| Formula | Space group | Theory | Unit cell volume (Z = 1) [Å³] |
|---|---|---|---|
| In$_{3}$PSb$_{2}$ | P3m1, trigonal | WC | 191.8 |